First-principles data

When Ba4SmRu3O12 in No. 8 is calculated with r²SCAN, the net magnetisation without the 4f contribution is 0.00 μB per formula unit.